Calculated properties

GeZrO3 (Pm-3m) by SevenNet-l3i5 (machine-learned potential) => unit-cell volume 71.11 Å³, number of formula units Z 1, volume per atom 14.22 Å³
BaSrHf2O6 (Cmmm) by GGA-PBE => unit-cell volume 290.3 Å³, number of formula units Z 2
Ba2Al6S11 (P1) by HSEsol => unit-cell volume 434.0 Å³, number of formula units Z 1
AlTe (R-3m) by PET-OMat-S+D3(BJ) (machine-learned potential) => unit-cell volume (hexagonal axes, 12 atoms) 366.4 Å³
LaVO4 (I41/a) by HSE06 => unit-cell volume 321.1 Å³, number of formula units Z 4
WCrB (Pnma) by r²SCAN => unit-cell volume 128.0 Å³, number of formula units Z 4
Tl3Bi3PaSe8 (R-3m) by r²SCAN+rVV10 => unit-cell volume (hexagonal axes) 1404 Å³, number of atoms in the cell 45
HfZr3Ag2 (P4mm) by r²SCAN+SOC => unit-cell volume 126.4 Å³, number of formula units Z 1, volume per atom 21.06 Å³